r²SCAN predicts that NbMnRuRh [F-43m] has an imaginary part of the interband dielectric function at 0.5 eV of 54, an imaginary part of the interband dielectric function at 0.75 eV of 44, an imaginary part of the interband dielectric function at 1 eV of 40, an imaginary part of the interband dielectric function at 1.25 eV of 37, an imaginary part of the interband dielectric function at 1.5 eV of 24 and an imaginary part of the interband dielectric function at 2 eV of 29. r²SCAN gives Zr5MoRh4 [P4/mmm] an imaginary part of the interband dielectric function at 3 eV of 14 and an imaginary part of the interband dielectric function at 5 eV of 13. r²SCAN predicts that HoIr2 [Fd-3m] has an imaginary part of the interband dielectric function at 0.5 eV of 82, an imaginary part of the interband dielectric function at 0.75 eV of 75, an imaginary part of the interband dielectric function at 1 eV of 67, an imaginary part of the interband dielectric function at 1.25 eV of 50, an imaginary part of the interband dielectric function at 1.5 eV of 41 and an imaginary part of the interband dielectric function at 2 eV of 36. r²SCAN predicts that intermetallic Hf4ZnGa10Al [P4mm] has an imaginary part of the interband dielectric function at 0.5 eV of 29, an imaginary part of the interband dielectric function at 0.75 eV of 26, an imaginary part of the interband dielectric function at 1 eV of 29, an imaginary part of the interband dielectric function at 1.25 eV of 31, an imaginary part of the interband dielectric function at 1.5 eV of 30 and an imaginary part of the interband dielectric function at 2 eV of 34.